Task: estimate the r2SCAN result for Ta2Al4C5 (R-3m).
Answer: unit cell volume (hexagonal axes) 369.9 Å³ and number of formula units Z 3

Q: What does PBEsol give for Ca2SnF8 (C2/m)?
A: The unit cell volume (22 atoms) is 304.5 Å³.

Q: What does PBEsol give for MgHg2O3 (P3m1)?
A: The unit cell volume (Z = 1) is 91.96 Å³ and the volume per atom is 15.33 Å³.

Task: estimate the r2SCAN result for SiSn (F-43m).
Answer: unit cell volume 217.7 Å³ and number of atoms in the cell 8